AgCu₂Ca₅ (space group I4/mcm, No. 140) | r2SCAN | elastic constant (C11): 52.3 GPa | elastic constant (C12): 21.5 GPa | elastic constant (C13): 25.4 GPa | elastic constant (C33): 44.6 GPa | elastic constant (C44): 16.6 GPa | elastic constant (C66): 16.7 GPa
MnFeSi2 (space group P4/mmm) | r2SCAN | elastic constant (C11): 401 GPa | elastic constant (C12): 191 GPa | elastic constant (C13): 162 GPa | elastic constant (C33): 426 GPa | elastic constant (C44): 119 GPa | elastic constant (C66): 116 GPa
Al₃Cu₂Y₂ (space group C2/m, No. 12) | r2SCAN | elastic constant (C44): 85.3 GPa | elastic constant (C55): 39.5 GPa | elastic constant (C66): 63.0 GPa | elastic constant (C15): 11.1 GPa | elastic constant (C25): -15.7 GPa | elastic constant (C35): 12.4 GPa
Ag2Zn2TeO6 (space group C2/m) | r2SCAN | elastic constant (C46): 0.3 GPa
Sc4SeS4 (space group C2/m) | r2SCAN | elastic constant (C11): 117 GPa | elastic constant (C12): 49.1 GPa | elastic constant (C13): 40.8 GPa | elastic constant (C22): 152 GPa | elastic constant (C23): 31.2 GPa | elastic constant (C33): 154 GPa
In₂ScYTe₄ (space group P2/m, No. 10) | r²SCAN+rVV10 | elastic constant (C11): 65.5 GPa | elastic constant (C12): 16.4 GPa | elastic constant (C13): 22.6 GPa | elastic constant (C22): 65.2 GPa | elastic constant (C23): 22.4 GPa | elastic constant (C33): 57.3 GPa
V₂Sc₂Ge₂N (space group I4/mmm, No. 139) | r2SCAN | elastic constant (C11): 212 GPa | elastic constant (C12): 64.0 GPa | elastic constant (C13): 49.9 GPa | elastic constant (C33): 247 GPa | elastic constant (C44): 57.5 GPa | elastic constant (C66): 87.3 GPa
MgAuZn (space group Cmcm) | r2SCAN | elastic constant (C11): 155 GPa | elastic constant (C12): 74.1 GPa | elastic constant (C13): 86.5 GPa | elastic constant (C22): 84.6 GPa | elastic constant (C23): 59.0 GPa | elastic constant (C33): 146 GPa
ZrPd4Pt3 (space group Immm) | r2SCAN | elastic constant (C44): 92.6 GPa | elastic constant (C55): 112 GPa | elastic constant (C66): 98.3 GPa
Zn₂Cu₃Ba (space group Cmcm, No. 63) | r2SCAN | elastic constant (C11): 106 GPa | elastic constant (C12): 45.1 GPa | elastic constant (C13): 41.6 GPa | elastic constant (C22): 99.5 GPa | elastic constant (C23): 61.5 GPa | elastic constant (C33): 98.6 GPa
Ta2SeS3 (space group P-6m2) | r²SCAN+rVV10 | elastic constant (C11): 196 GPa | elastic constant (C12): 61.8 GPa | elastic constant (C13): 8.1 GPa | elastic constant (C33): 51.1 GPa | elastic constant (C44): 9.6 GPa
Pd5AgSe (space group P4/mmm) | r2SCAN | elastic constant (C11): 187 GPa | elastic constant (C12): 135 GPa | elastic constant (C13): 122 GPa | elastic constant (C33): 191 GPa | elastic constant (C44): 48.9 GPa | elastic constant (C66): 62.0 GPa
Zn₃La (space group Cmcm, No. 63) | r2SCAN | elastic constant (C11): 117 GPa | elastic constant (C12): 31.7 GPa | elastic constant (C13): 50.0 GPa | elastic constant (C22): 111 GPa | elastic constant (C23): 41.9 GPa | elastic constant (C33): 92.8 GPa
Pt₉RuMg₂ (space group P4/mmm, No. 123) | r2SCAN | elastic constant (C11): 305 GPa | elastic constant (C12): 168 GPa | elastic constant (C13): 173 GPa | elastic constant (C33): 313 GPa | elastic constant (C44): 115 GPa | elastic constant (C66): 115 GPa
huntite-type YGa₃B₄O₁₂ (space group R32, No. 155) | r2SCAN | elastic constant (C11): 370 GPa | elastic constant (C12): 213 GPa | elastic constant (C13): 109 GPa | elastic constant (C33): 248 GPa | elastic constant (C44): 57.1 GPa | elastic constant (C14): 20.8 GPa
Pb₂TiO₇Se₂ClF (space group P2₁, No. 4) | r2SCAN | elastic constant (C11): 56.1 GPa | elastic constant (C12): 31.4 GPa | elastic constant (C13): 26.8 GPa | elastic constant (C22): 104 GPa | elastic constant (C23): 18.4 GPa | elastic constant (C33): 81.9 GPa